Computed values

r2SCAN+SOC run on Cl8 Hg2 Pd1 Tl2 in #12 (remark: The holes are so heavy that they may hop rather than move in bands, which the calculation assumes) finished: σ/τ in the direction of maximum conductivity at zero doping and T = 900 K = 0.00056 ×10¹⁸ per Ω m s, relaxation-time-normalized conductivity at 900 K (undoped, second-highest principal value) = 5.7e-05 ×10¹⁸ per Ω m s, undoped σ/τ along the least conducting axis at 900 K = 1.8e-05 ×10¹⁸ per Ω m s
r2SCAN with HSE06 band edges run on As1 Cu1 Sr1 in #194, Se-on-As substitution, in the growth that favours it most finished: defect formation energy at the valence band maximum (q = +1) = 1.47 eV, defect formation energy at the valence band maximum (q = 0) = 1.98 eV
HSE06 hybrid DFT run on Ba3 O6 Y2(0 0 1) surface in #139, outermost layer O, subsurface Ba, from the bulk band edges finished: surface EA = 1.00 eV
r2SCAN meta-GGA run on Lu3 O24 Y13 in #1 finished: Raman shift of the strongest line = 375 cm^-1, percent area of the most intense Raman band = 22, Raman scattering efficiency S of the strongest mode = 44 ×10⁻⁹ per cm per sr, total Raman scattering efficiency = 200 ×10⁻⁹ per cm per sr, average electronic contribution to the dielectric constant = 3.78
r2SCAN meta-GGA run on Al2 Ga1 In5 O12 in #1, +3% biaxial strain in the (100) plane finished: average volume per atom = 11.8 Å³/atom
DFT (PBEsol) run on W3Mo in Cmmm finished: average volume per atom = 15.6 Å³/atom
r2SCAN with HSE06 band edges run on As1 Ca4 O1 P1 in #107, O vacancy (remark: further charges may be stable) finished: (2+/+) CTL above the VBM = 0.08 eV, (2+/+) CTL below the CBM = 1.95 eV, (+/0) CTL above the VBM = 1.42 eV, donor ionization energy (+/0) = 0.61 eV
DFT-LDA run on In1 Nb1 Pb1 in #63 finished: mean density of states in a window of roughly ±0.2 eV centred on EF = 0.404 states/eV per atom
r2SCAN meta-GGA run on Mg3Cd3Se4Te2 in P3m1 finished: formation energy from the elements = -0.99 eV atom⁻¹
HSE06+SOC run on Zn0.125Cd0.875Te/Hg0.5625Mg0.4375S0.125Se0.125Te0.75 on Zn0.25Cd0.75Te(001) finished: conduction band offset ΔEc (positive if lower in Zn0.125Cd0.875Te) = -0.522 eV, valence band offset ΔEv (positive if lower in Hg0.5625Mg0.4375S0.125Se0.125Te0.75) = 0.0851 eV, calculated band gap of Zn0.125Cd0.875Te = 1.30 eV, calculated band gap of Hg0.5625Mg0.4375S0.125Se0.125Te0.75 = 0.867 eV
r2SCAN+rVV10 run on C17H13NO2 in #4 finished: ΔE(VB1–VB2) = 0.00 eV
HSE06+BSE run on Ba2ZnF6 in P-3m1, -0.75% uniaxial strain along [0001] finished: Eb^exc of the direct-exciton ground state = 1.740 eV, BSE refractive index at 589 nm = 1.657
r2SCAN+rVV10 run on BaBiCuTe3 in P21/m finished: compression modulus = 36 GPa
r2SCAN+rVV10 shifted to the HSE06 gap run on IrSeCl in P3m1 finished: ordinary-ray index of refraction at a wavelength of 589 nm = 3.34, refractive index n in the crystallographic c direction at λ = 589 nm = 2.72
DFT-LDA run on Ba2 O6 Sc1 Ti1 in #225 finished: compression modulus = 165 GPa
r2SCAN meta-GGA run on Al2 Ir1 La1 in #63 finished: shear modulus = 35.1 GPa, modulus of elasticity in tension = 92.6 GPa, Poisson's ratio ν = 0.32, crystallographic density Dx = 7.63 g/cc, bulk modulus of elasticity = 80.3 GPa, universal anisotropy index A^U = 1.9
r2SCAN+rVV10 run on WMoSeS3 in P-6m2 finished: centre of gravity of the occupied S 3p states with respect to the top of the valence band = -4.17 eV
r2SCAN meta-GGA run on In1 Rh5 Y6 in #71 finished: spectral width of the hyperbolic regime = 0.00 eV, mean interband ε″ (800–2500 nm) = 26
r2SCAN meta-GGA run on C3 F1 La2 Na1 O9 in #187 finished: vibrational frequency with the highest IR intensity = 1381 cm^-1, absolute infrared intensity of the most intense band = 5821 km/mol, sum of infrared (IR) band intensities = 12205 km/mol, highest infrared-active longitudinal optical mode frequency = 1568 cm^-1
r2SCAN meta-GGA run on Ge1 Hf1 Ni1 in #216 finished: compression modulus = 157 GPa
r2SCAN+rVV10 run on CdSnSbAs in Cc finished: net magnetization = 0.00 Bohr magnetons per atom
r2SCAN meta-GGA run on Cu2 In2 S3 Te1 in #5 finished: lowest ω_opt(Γ) (< 0 if imaginary) = 65.25 cm^-1
r2SCAN+U run on K4 O17 Si4 U3 in #12 finished: formation energy from the elements = -3.11 eV atom⁻¹
r2SCAN meta-GGA run on Al2 Ir1 Pd2 in #65 finished: Fermi-level density of states g(EF) in the presence of SOC = 0.17 per eV per atom
r2SCAN meta-GGA run on As6 Ge6 Na1(0 0 1) surface in #12, outermost layer a half layer of Na, subsurface As finished: mean of the two principal surface stresses (tension positive) = 0.0 N/m
r2SCAN meta-GGA run on HfTi2O6 in Pbcn finished: net magnetization = 0.00 Bohr magnetons per atom
HSE06 hybrid DFT run on Ge-I, substitutional N dopant adjacent to a substitutional C dopant finished: net spin moment at charge 0 = 1 Bohr magnetons, net spin moment at charge -1 = 0 Bohr magnetons, net spin moment at charge -2 = 1 Bohr magnetons, net spin moment at charge -3 = 0 Bohr magnetons
rev-vdW-DF2 run on C1 Cu1 N1 O1 in #11, +1.5% biaxial strain in the (001) plane finished: average volume per atom = 13.9 Å³/atom
r2SCAN meta-GGA run on Cu1 Se2 in #58 finished: R(450 nm) = 40 %, R(550 nm) = 31 %, R(633 nm) = 28 %, R(650 nm) = 27 %
r2SCAN+rVV10 run on Al1 In1 Na2 Sn4(1 1 0) surface in #4 finished: γ_surf = 0.62 J m-2
r2SCAN meta-GGA run on B6 Ni3 Yb2 in #65 finished: unscreened intraband plasma energy = 2.07 eV, lowest principal unscreened plasma frequency = 1.60 eV, energy of the lowest-lying plasmon = 19.15 eV, −Re(ε)/Im(ε) at a wavelength of 633 nm = 0.30, solar absorptance of an opaque sample = 40 %, light transmittance τv of a 10 nm layer = 26 %
r2SCAN+rVV10 shifted to the HSE06 gap run on Hg1 K2 Rb2 Sb2 in #166 finished: calculated offset of the absorption onset above the band gap = 0.54 eV, absorption threshold for vertical transitions at α = 10 μm⁻¹ = 2.34 eV, direct absorption coefficient at 589 nm = 2.0 per μm, limiting efficiency of a 0.5-micrometre-thick solar cell based on the direct absorption spectrum = 17.5 %